Simulation summary

tin monocarbide (SnC) (space group P42/mnm, #136) by DFT (r2SCAN) => conventional cell volume (8 atoms) 134.8 Å³, volume per atom 16.85 Å³
aluminum indium phosphide Al3InP4 (space group Pm-3m, #221) by PET-OMat-S (machine-learned potential) => conventional cell volume 140.7 Å³, number of formula units Z 1
cobalt monogermanide (CoGe) (space group F-43m, #216) by DFT (PBEsol) => conventional cell volume 139.7 Å³, number of atoms in the cell 8
CsInI3 (space group Pm-3m) by r²SCAN+rVV10 => conventional cell volume 220.2 Å³, number of atoms in the cell 5
Fe2Sr2OS2F2 (space group I4/mmm, #139) by hybrid DFT (HSE06) => conventional cell volume (18 atoms) 296.8 Å³, volume per atom 16.49 Å³
gallium aluminum oxide GaAlO3 (space group Cm, #8) by MACE-MPA-0 (machine-learned potential) => conventional cell volume (20 atoms) 205.7 Å³
IrP3O9 (space group Cc, #9) by DFT (r2SCAN) => conventional cell volume (Z = 12) 1886 Å³
nickel cobalt iridium oxide NiCoIr2O6 (space group Pmmm, #47) by r²SCAN+U => conventional cell volume (80 atoms) 831.2 Å³